Calculated properties

compound; symmetry; functional; result
Zn₂CdSn₃O₆; Cm; PBE; unit cell volume (Z = 2) 429.2 Å³
MgCd₂Te₃; P6₃mc; PET-OMAD-S+D3(BJ) (machine-learned potential); conventional cell volume (12 atoms) 392.1 Å³
MoSi2-type Hf2Cu; I4/mmm; OFR2; "unit cell volume 109.0 Å³; number of atoms in the cell 6"
PdSiS₃; C2/m; r2SCAN+rVV10; "volume of the conventional unit cell 414.6 Å³; number of formula units Z 4"
SnHgS₂; P3m1; SCAN; unit-cell volume (4 atoms) 111.1 Å³
LiBaSb; P6₃/mmc; r2SCAN; "volume of the conventional unit cell 193.1 Å³; number of formula units Z 2; volume per atom 32.18 Å³"
Al₄C₂Sn; R3m; rev-vdW-DF2; "unit cell volume (hexagonal axes) 330.1 Å³; number of atoms in the cell 21"
AlTaO4; P-4m2; optB88-vdW; "unit cell volume 59.65 Å³; number of atoms in the cell 6"
Zr₃Ta₆BC₂; C2/m; HSE12s; "unit cell volume 395.1 Å³; number of atoms in the cell 24"
tetragonal zircon bismuth vanadate; I4₁/amd; r2SCAN+D3; "cell volume V (Z = 4) 340.6 Å³; volume per atom 14.19 Å³"
LiCu₃I₄; P-43m; r2SCAN+rVV10; "unit cell volume 222.3 Å³; number of formula units Z 1"
Li₂NiMn₃O₈; R-3m; PBE; "conventional cell volume (hexagonal axes, 42 atoms) 415.8 Å³; volume per atom 9.900 Å³"
boron phosphide; P6₃/mmc; PET-MAD-S 1.6 (machine-learned potential); unit-cell volume (4 atoms) 41.03 Å³
TiOsPt₂; P4/mmm; r2SCAN; volume of the unit cell (Z = 1) 58.68 Å³
CoNbF6; R-3; r2SCAN+U+rVV10; "cell volume V (hexagonal axes) 312.2 Å³; number of formula units Z 3"
sulfur; P3₂21; r2SCAN+D3(BJ); "unit cell volume 73.81 Å³; number of atoms in the cell 3; volume per atom 24.60 Å³"